Simulation summary

SrLa2SnO6 (R3); LDA; unit cell volume (hexagonal axes) 455.1 Å³; number of atoms in the cell 30; volume per atom 15.17 Å³
Cs3RbMg4P4 (I4mm); HSE06; volume of the unit cell 694.6 Å³; number of formula units Z 2
TaNbSi2As2 (P4mm); MS1; unit cell volume 95.55 Å³; number of formula units Z 1; volume per atom 15.92 Å³
ordered Si0.375Ge0.625 (Cm); PBEsol; volume of the conventional unit cell (16 atoms) 345.2 Å³; volume per atom 21.58 Å³
TiMo4Al3 (I4/mmm); HSE06; unit-cell volume 243.9 Å³; number of atoms in the cell 16; volume per atom 15.24 Å³
Ba24Mn7TaO40 (I-4m2); r2SCAN+U; unit cell volume 2517 Å³; number of atoms in the cell 144
Sc2MoAl2Ga (C2/m); PET-OMAD-S (machine-learned potential); unit-cell volume 209.4 Å³; number of atoms in the cell 12; volume per atom 17.45 Å³
Sr3In2SnGe (Imm2); HSE06; unit cell volume 456.3 Å³; number of formula units Z 2
Ni2MoS5 (Pmn21); r2SCAN+rVV10; volume of the conventional unit cell (80 atoms) 1286 Å³
Ni2Ta2O7 (Ima2); PBE+U; unit cell volume (Z = 4) 589.6 Å³; volume per atom 13.40 Å³
ordered Nb0.125Ta0.875 (P4/mmm); PBEsol; unit cell volume (8 atoms) 141.2 Å³
BaAl2ZrO6 (P21/c); rigid-ion Morse (force field); unit cell volume (20 atoms) 265.5 Å³
Ba2Au3Si (Pmm2); PBEsol; volume of the unit cell 160.4 Å³; number of atoms in the cell 6; volume per atom 26.74 Å³
Cd6Se3TeS2 (P31m); SG4; cell volume (Z = 1) 335.2 Å³
KAsO2 (R-3m); PBE; volume of the unit cell (hexagonal axes, 12 atoms) 176.6 Å³; volume per atom 14.72 Å³
CaZnGe (F-43m); HSE12; cell volume V 263.4 Å³; number of atoms in the cell 12
Sn5Se7 (C2/m); r2SCAN+rVV10; unit cell volume (24 atoms) 641.5 Å³; volume per atom 26.73 Å³
Sc2GaN3 (C2/c); PBE; unit cell volume 264.9 Å³; number of atoms in the cell 24
In3SbPAs (P3m1); PET-OMAD-S+D3(BJ) (machine-learned potential); unit-cell volume (Z = 1) 169.8 Å³
FeGa3O6 (Cm); r2SCAN+U; volume of the unit cell (20 atoms) 214.2 Å³; volume per atom 10.71 Å³
Si2GeP4 (P21/m); PBE; conventional cell volume (Z = 2) 317.4 Å³
Ru3Zn (Imm2); MACE-MPA-0 (machine-learned potential); volume of the conventional unit cell (8 atoms) 111.8 Å³; volume per atom 13.97 Å³
SrCaZr2O6 (Pmm2); PBEsol; cell volume V (10 atoms) 140.8 Å³
CdGaIO6 (P-31c); r2SCAN; cell volume (Z = 2) 217.8 Å³
V4C2As3P (Pm); r2SCAN+D3(BJ); volume of the conventional unit cell (10 atoms) 142.7 Å³
4H-Ge; PET-OMAD-S (machine-learned potential); cell volume (8 atoms) 182.3 Å³
SrNi2Ge2O7 (Cmcm); PBE+U; unit-cell volume (48 atoms) 705.1 Å³
CaIn3 (Pm-3m); r2SCAN; volume of the unit cell 102.8 Å³; number of formula units Z 1
GeSc2SeTe3 (Imm2); PBE; unit cell volume 395.3 Å³; number of formula units Z 2; volume per atom 28.24 Å³
Y3GeTe2 (Immm); PET-OMat-S (machine-learned potential); conventional cell volume (12 atoms) 339.3 Å³; volume per atom 28.27 Å³
Sr2PbSnF8 (P4mm); PBE+D3(BJ); cell volume (12 atoms) 196.4 Å³
TiRuPtSn (Imm2); HSE06; unit-cell volume (8 atoms) 125.6 Å³